Simulation summary

r2SCAN meta-GGA gives Ge4 La2 Zr3 (P2₁/c) an intraband plasma frequency of 1.90 eV, a root mean square (RMS) electron velocity on the Fermi surface of 2.28 ×10⁵ m/s, a product of resistivity and mean free path of 33.6 ×10⁻¹⁶ Ω m², a smallest intraband plasma frequency of 1.57 eV, a largest principal plasma frequency of 2.06 eV and a product of resistivity and electron mean free path along the most favourable axis of 29.9 ×10⁻¹⁶ Ω m².

r2SCAN meta-GGA gives a C2 Nb1 Ti1(101̄1) slab (R3̄m) (half a layer of Nb termination above C) an outward relaxation of surface Nb atoms relative to the slab center of -0.15 angstrom.